r2SCAN+rVV10 with HSE06 band edges predicts that Sb(0001) on GaN(11−20) (wurtzite structure) has a Schottky barrier height for electrons of 1.45 eV.

r2SCAN+rVV10 with HSE06 band edges gives antifluorite K2Te(111) with a cubic VH2(111) overlayer (remark: this method failed a lab check: a barrier's change between two metals on one substrate) a Schottky barrier height for electrons of 1.06 eV and a Schottky barrier height for holes of 1.72 eV.

r2SCAN with HSE06 band edges gives Nb3Ge on Ga2AsSb(001) (remark: this method failed its lab check) a Schottky barrier height for electrons of 0.13 eV and a Schottky barrier height for holes of 0.28 eV.

r2SCAN with hybrid band edges predicts that amorphous Sr2Y2O5 on 4H-SiC (remark: a learned potential made the glass; this method failed a lab check: barrier for electrons) has a ΔEc (barrier for electrons) of -0.143 eV.

r2SCAN with HSE06 band edges gives AlN(000-1) with a Mo overlayer (remark: this method failed its lab check) a Schottky barrier height for electrons of 2.62 eV and a Schottky barrier height for holes of 2.99 eV.

r2SCAN+rVV10 with HSE06 band edges gives monolayer MoSi2N4 on Ru(0001) (remark: this method failed a lab check: a barrier's change between two contacts, against spectra) a Schottky barrier height for electrons of 0.324 eV and a Schottky barrier height for holes of 2.053 eV.

r2SCAN+rVV10 with HSE06 band edges predicts that trirutile MgTa2O6(100) with an AuCu3-type TmIn3(100) overlayer (remark: this method failed a lab check: a barrier's change between two metals on one substrate; 4f levels left out) has a Schottky barrier height for electrons of 0.29 eV and a Schottky barrier height for holes of 4.15 eV.

r2SCAN with HSE06 band edges predicts that BP(001) with an Au overlayer (remark: this method failed a lab check: a barrier's change between two contacts on one III–V crystal; this method failed a lab check: a barrier's change between two nitrides or other such compounds on Si or Ge) has a Schottky barrier height for electrons of 1.03 eV and a Schottky barrier height for holes of 0.919 eV. Experiment gives Au on BP a Schottky barrier for holes of 0.87 eV (300 K).

r2SCAN with HSE06 band edges gives 6H-SiC(0001) with an YZn overlayer (remark: this method failed its lab check) a Schottky barrier height for electrons of 0.60 eV and a Schottky barrier height for holes of 2.31 eV.

r2SCAN+rVV10 with HSE06 band edges predicts that tetragonal Rb2HgO2(001) with a fcc Al(100) overlayer (remark: this method failed a lab check: a barrier's change between two metals on one substrate) has a Schottky barrier height for electrons of 2.65 eV and a Schottky barrier height for holes of 0.738 eV.

r2SCAN+rVV10 with HSE06 band edges gives cubic GaSb(110) with a hexagonal Ti5Si3(10-10) overlayer (remark: this method failed a lab check: a barrier's change between two metals on one substrate) a Schottky barrier height for electrons of 0.533 eV and a Schottky barrier height for holes of 0.0817 eV.

r2SCAN with HSE06 band edges predicts that ZnTe(001) with a Gd3Si5 overlayer (remark: this method failed a lab check: a barrier's change between two contacts on one III–V crystal; this method failed a lab check: a barrier's change between two nitrides or other such compounds on Si or Ge; 4f levels left out) has a Schottky barrier height for electrons of 1.28 eV and a Schottky barrier height for holes of 0.68 eV.